DFT results

Compound & Symmetry & Method & Result \\
\hline
trigonal K15Gd2Bi3 & P-3m1, no. 164 & r2SCAN & total magnetic moment 14.19 μB/formula unit \\
orthorhombic RuNbO4 & Cmmm, no. 65 & PBEsol & total spin moment 0.3 μB/formula unit \\